compound & space group & theory & remark & result \\
\hline
BiSbS2Br2 & P-1, No. 2 & LDA & - & unit-cell volume 309.0 Å³; number of atoms in the cell 12; volume per atom 25.75 Å³ \\
MnRb2Br4 & Fmmm, No. 69 & r2SCAN & - & unit-cell volume 965.9 Å³; number of formula units Z 4; volume per atom 34.50 Å³ \\
MnLi2Se2 & Pmma, No. 51 & r2SCAN+rVV10 & - & unit-cell volume (20 atoms) 417.2 Å³ \\
Mg3Na2P2S & P4/mmm & PBEsol & - & unit-cell volume (Z = 1) 150.2 Å³ \\
Ba2LaUO6 & R-3 & r2SCAN+U & - & unit-cell volume (hexagonal axes) 530.1 Å³; number of formula units Z 3 \\
BiSb3Se6 & Cm & SCAN+rVV10 & - & unit-cell volume (Z = 2) 563.5 Å³ \\
In4N3P & P-43m & r2SCAN & - & unit-cell volume (8 atoms) 142.7 Å³ \\
SnGaZnSb3 & Imm2, No. 44 & BEEF-vdW & - & unit-cell volume 392.3 Å³; number of formula units Z 2; volume per atom 32.69 Å³ \\
As2CuO4 & P4/ncc, No. 130 & HSE06 & not the ground state & unit-cell volume 373.7 Å³; number of formula units Z 4 \\
Ca9Te2SeC9 & P-62m, No. 189 & SevenNet-l3i5 (machine-learned potential) & - & unit-cell volume (Z = 1) 425.7 Å³ \\
WSSe & P-3m1, No. 164 & PBE+D3(BJ) & - & unit-cell volume (Z = 2) 111.7 Å³ \\
ZnNa2SiS4 & I-4, No. 82 & LDA & - & unit-cell volume (Z = 2) 333.6 Å³; volume per atom 20.85 Å³ \\